Simulation summary

Within r2SCAN meta-GGA, beryllium gallium fluoride (BeGaF<sub>5</sub>) in C2/c is found to have a mean Bader effective charge Q<sub>B</sub> of Be of 1.79 e, a mean Bader effective charge Q<sub>B</sub> of Ga of 2.25 e and a mean Bader effective charge Q<sub>B</sub> of F of -0.81 e.
Within r2SCAN meta-GGA, the Dy-Pd-Zn compound DyPdZn in P-62m is found to have a mean Bader effective charge Q<sub>B</sub> of Dy of 1.56 e, a mean Bader effective charge Q<sub>B</sub> of Pd of -1.37 e and a mean Bader effective charge Q<sub>B</sub> of Zn of -0.19 e.
Cs2BaCu3F12 in C2/m was studied in r2SCAN meta-GGA, where its mean Bader effective charge Q<sub>B</sub> of Cs equals 0.94 e, its mean Bader effective charge Q<sub>B</sub> of Ba equals 1.74 e, its mean Bader effective charge Q<sub>B</sub> of Cu equals 1.66 e and its mean Bader effective charge Q<sub>B</sub> of F equals -0.72 e.
the Ba-Rh-Zn compound Ba<sub>2</sub>RhZn<sub>6</sub> in P-3m1 was studied in r2SCAN meta-GGA, where its mean Bader effective charge Q<sub>B</sub> of Ba equals 1.21 e, its mean Bader effective charge Q<sub>B</sub> of Rh equals -1.01 e and its mean Bader effective charge Q<sub>B</sub> of Zn equals -0.23 e.
the La-Au-Zn compound La<sub>8</sub>Au<sub>2</sub>Zn in C2/m was studied in r2SCAN meta-GGA, where its mean Bader effective charge Q<sub>B</sub> of La equals 0.74 e, its mean Bader effective charge Q<sub>B</sub> of Au equals -2.11 e and its mean Bader effective charge Q<sub>B</sub> of Zn equals -1.66 e.
Eu(OH)Cl in P6<sub>3</sub>mc was studied in r2SCAN meta-GGA, where its mean Bader effective charge Q<sub>B</sub> of Eu equals 1.61 e, its mean Bader effective charge Q<sub>B</sub> of O equals -1.35 e, its mean Bader effective charge Q<sub>B</sub> of H equals 0.56 e and its mean Bader effective charge Q<sub>B</sub> of Cl equals -0.82 e.
Within r2SCAN meta-GGA, V3Cr2Ga in P4/mmm is found to have a mean Bader effective charge Q<sub>B</sub> of V of 0.53 e, a mean Bader effective charge Q<sub>B</sub> of Cr of -0.39 e and a mean Bader effective charge Q<sub>B</sub> of Ga of -0.82 e.
Within r2SCAN meta-GGA, Ca6Cu2Sn7 in C2/m is found to have a mean Bader effective charge Q<sub>B</sub> of Ca of 1.37 e, a mean Bader effective charge Q<sub>B</sub> of Cu of -0.49 e and a mean Bader effective charge Q<sub>B</sub> of Sn of -1.03 e.
Zr6IrAs2 in P-62m was studied in r2SCAN meta-GGA, where its mean Bader effective charge Q<sub>B</sub> of Zr equals 1.08 e, its mean Bader effective charge Q<sub>B</sub> of Ir equals -2.69 e and its mean Bader effective charge Q<sub>B</sub> of As equals -1.89 e.
Within r2SCAN meta-GGA, Ac<sub>5</sub>Bi<sub>2</sub>O<sub>10</sub>Cl in C2/m is found to have a mean Bader effective charge Q<sub>B</sub> of Bi of 1.69 e, a mean Bader effective charge Q<sub>B</sub> of Ac of 2.27 e, a mean Bader effective charge Q<sub>B</sub> of O of -1.39 e and a mean Bader effective charge Q<sub>B</sub> of Cl of -0.83 e.
Within r2SCAN meta-GGA, the Mg-Rh compound Mg<sub>5</sub>Rh<sub>3</sub> in Cmmm is found to have a mean Bader effective charge Q<sub>B</sub> of Mg of 1.52 e and a mean Bader effective charge Q<sub>B</sub> of Rh of -2.54 e.
Ca2IrSn8 in P4/mmm was studied in r2SCAN meta-GGA, where its mean Bader effective charge Q<sub>B</sub> of Ca equals 1.34 e, its mean Bader effective charge Q<sub>B</sub> of Ir equals -1.26 e and its mean Bader effective charge Q<sub>B</sub> of Sn equals -0.18 e.
Within r²SCAN+rVV10, the Ba-In-Bi compound Ba<sub>2</sub>InBi<sub>2</sub> in Cmc2<sub>1</sub> is found to have a mean Bader effective charge Q<sub>B</sub> of Ba of 1.27 e, a mean Bader effective charge Q<sub>B</sub> of In of 0.00 e and a mean Bader effective charge Q<sub>B</sub> of Bi of -1.27 e.
Within r2SCAN meta-GGA, the Y-Ni-Sn compound YNi<sub>4</sub>Sn<sub>12</sub> in Im-3 is found to have a mean Bader effective charge Q<sub>B</sub> of Y of 1.60 e, a mean Bader effective charge Q<sub>B</sub> of Ni of -0.60 e and a mean Bader effective charge Q<sub>B</sub> of Sn of 0.07 e.
Within r²SCAN+rVV10, cesium chloride (CsCl<sub>3</sub>) in Pnma is found to have a mean Bader effective charge Q<sub>B</sub> of Cs of 0.88 e and a mean Bader effective charge Q<sub>B</sub> of Cl of -0.29 e.
potassium strontium chloride (K<sub>6</sub>SrCl<sub>8</sub>) in Fm-3m was studied in r²SCAN+rVV10, where its mean Bader effective charge Q<sub>B</sub> of K equals 0.85 e, its mean Bader effective charge Q<sub>B</sub> of Sr equals 1.60 e and its mean Bader effective charge Q<sub>B</sub> of Cl equals -0.84 e.